Computed values

| Compound | Symmetry | Method | G [GPa] | E-modulus [GPa] | Poisson ratio | Theoretical density [g/cm3] | Inverse volume compressibility [GPa] | A^U |
|---|---|---|---|---|---|---|---|---|
| As3 Bi1 Cu4 Sr2 | P-4m2 | r2SCAN | 26.2 | 70.6 | 0.35 | 7.15 | 75.9 | 0.18 |
| La4AgIn3 | P4/mmm | r2SCAN | 21.9 | 57.3 | 0.31 | 6.96 | 49.6 | 1.6 |
| ordered SnAs0.5P0.5 | Amm2 | r2SCAN | 37.4 | 93.4 | 0.25 | 6.02 | 58.0 | 1.4 |
| Mo6 Pr1 S8 | R-3 | r2SCAN | 48.1 | 123 | 0.28 | 5.77 | 87.0 | 0.71 |